Hf2NbAl (Fm-3m), double counting: fixed, bands: r2scan, kelvin: 600; r2SCAN+DMFT at 600 K with a fixed double counting; magnetic-ion contribution to the states at the poorer edge of the DMFT gap (0 if there is no gap or a wide band sets it): 0.00 %; electronic heat capacity coefficient by DMFT: 7.972 mJ/(mol K²)
beta1-NiZn (P4/mmm), double counting: fixed, bands: pbesol, kelvin: 600; PBEsol+DMFT at 600 K with a fixed double counting; magnetic-ion contribution to the states at the poorer edge of the DMFT gap (0 if there is no gap or a wide band sets it): 0.00 %; electronic heat capacity coefficient by DMFT: 1.58 mJ/(mol K²)
TiV3 (P4/nmm); PBEsol+DMFT at 600 K with a fixed double counting; magnetic-ion contribution to the states at the poorer edge of the DMFT gap (0 if there is no gap or a wide band sets it): 0.00 %; electronic heat capacity coefficient by DMFT: 23.80 mJ/(mol K²); vs observed: V0.75Ti0.25 (alloy, bcc, Im-3m): Sommerfeld coefficient 10.6 mJ/(mol K²) (normal state)
LaCoAl4 (Pmma); PBEsol+DMFT at 600 K with a fixed double counting; magnetic-ion contribution to the states at the poorer edge of the DMFT gap (0 if there is no gap or a wide band sets it): 0.00 %; electronic heat capacity coefficient by DMFT: 3.6 mJ/(mol K²)